First-principles data

r2SCAN+rVV10 gives CuGa2AsTe2 (space group No. 119) a specific heat capacity at 300 K of 0.269 J/(g K). PBEsol gives the (010) surface of YAu6Al (space group C2/m) (6.5 Å film) a near-Fermi-level density of states (DOS, window half-width ≈ 0.2 eV) of 0.366 states/eV per atom. r2SCAN predicts that Hf4CuSi4 (space group No. 12) has a L* (CIELAB colour) of 75, an a* value of 0.00, a CIELAB b* of 2 and a CIE 1976 a,b chroma of 2. PBEsol gives the (010) surface of Ba2NiB2O6 (space group C2/m) (7.9 Å film) a surface formation energy of 0.9 J m-2. r2SCAN gives the AgAu2Ge2Si3P6(100) surface (space group No. 121) a surface formation energy of 1.1 J m-2. r2SCAN+rVV10 gives RbAuTe (space group No. 194) (elements: metals) (remark: another defect is cheaper) a lowest E_f (antisite pair) of 2.74 eV. PBEsol predicts that Sc5P4Se (space group No. 87) has a bulk resistivity at room temperature of 14 μΩ-cm. HSE06 predicts that NaCrBr4 (space group No. 12) has a theoretical direct band gap of 2.66 eV. r2SCAN gives Hf4GeSiC2 (space group No. 187) a DOS at E_F with SOC of 0.34 per eV per atom. r2SCAN predicts that Sc3Hg4Cd (space group R-3m) has a nearest-neighbour Sc–Hg distance of 2.94 Å and a nearest-neighbour Hg–Cd distance of 3.04 Å. r2SCAN gives Hf7TiO16 (space group P-1) a bulk modulus B_0 of 203 GPa. r2SCAN+rVV10 gives the titanium carbide (100)–ML platinum ditelluride interface an unrelaxed interfacial cleavage energy of 0.552 J m-2, an interfacial spacing of 2.86 Å, a WF of the contact of 4.56 eV and a vacuum level with the sheet relative to that without it of -0.0714 eV. r2SCAN+D3(BJ) predicts that 4H-tin disulfide (space group No. 186) (sheared by +3.6% between the [0001] and [1-100] axes) has a lowest q = 0 optical phonon frequency ν_opt (minus sign if imaginary) of 23.73 cm-1. r2SCAN+rVV10 predicts that NaInI4 (sodium tetraiodoindate) (space group No. 14) has an elastic modulus c11 of 21.1 GPa, an elastic modulus c12 of 5.8 GPa, an elastic modulus c13 of 6.7 GPa, an elastic modulus c22 of 14.8 GPa, an elastic modulus c23 of 6.0 GPa and an elastic modulus c33 of 18.4 GPa. r2SCAN gives MgCuP (space group No. 189) an EFG tensor eigenvalue V_zz for Mg of -0.11 ×10²¹ V/m², an unsigned quadrupole coupling constant (QCC) of Mg of 0.524 MHz, a highest Mg NQR frequency of 0.157 MHz, an EFG tensor eigenvalue V_zz for Cu of 1.93 ×10²¹ V/m² and a Cu quadrupolar asymmetry parameter η_Q of 0.11. r2SCAN predicts that Sc3Pt4In4 (space group No. 71) has an optical dielectric constant (real part, 633 nm) of -7.2 and a dielectric loss factor ε″ at 633 nm wavelength of 19. r2SCAN+rVV10 predicts that C20H12N2O4Pb (space group No. 2) has an elastic modulus c45 of 1.4 GPa, an elastic modulus c46 of 1.3 GPa and an elastic modulus c56 of 0.5 GPa. r2SCAN gives Tl6WO12 (space group No. 148) (with the lattice vectors of Sc6WO12) (remark: doubtful) a static dielectric constant of 26. GW (G0W0@r2SCAN) predicts that Be2Ge2AsP3 (space group No. 5) has a theoretical direct band gap of 2.01 eV, a renormalisation factor Z at the valence-band maximum of 0.78, a Z(CBM) of 0.79, a theoretical E_g (with SOC) of 1.66 eV and a theoretical minimum vertical band gap in the presence of SOC of 1.97 eV. r2SCAN gives MgBe2N2 (space group No. 164) (temp. 300 K) a median heat-carrier MFP of 39 nm, a median group speed of heat-conducting phonon modes of 6.9 km s⁻¹ and a median relaxation time τ of the heat carriers of 5.0 ps. r2SCAN predicts that aluminum incorporated on the hafnium sublattice paired with lanthanum incorporated on the hafnium sublattice in HfZrO4 (HZO) (space group No. 7) (modeled as an ordered alloy) (remark: the host may rearrange around Al_Hf–La_Hf(0)) has an E_b for Al_Hf^0 + La_Hf^0 -> (Al_Hf–La_Hf)^0 (positive means attraction) of 1.23 eV. PBEsol gives calcium incorporated on the gold sublattice (next to 10 Au and 2 Sn) in ζ′-Au5Sn (site fraction 1/20) an a of 5.145 Å, a cell length c of 14.35 Å, an average distance from the dopant site to its 12 nearest neighbors of 3.006 Å and a per-atom volume change ΔV/V_0 of 2.013 %. PBEsol gives Si3Ge2Sn (space group No. 119) (uniaxially strained by -3.6% along [001]) a lowest q = 0 optical phonon frequency ν_opt (minus sign if imaginary) of 58.79 cm-1, an average κ_L at 300 K of 21.90 W/(m·K), a κ_L perpendicular to c at 300 K of 26.19 W/(m·K) and an average lattice thermal conductivity of the isotopically pure crystal at 300 K of 23.82 W/(m·K). r2SCAN+U gives AgNiInF6 (space group No. 163) a linear pressure coefficient of E_g of -96.1 meV/GPa, a theoretical hydrostatic deformation potential of the gap (dE_g/dlnV) of 4.08 eV, a theoretical logarithmic volume derivative of the minimum direct bandgap of 4.05 eV, a d(log moment)/d(log volume) of 0.01 and a bulk modulus (K) of 42.5 GPa.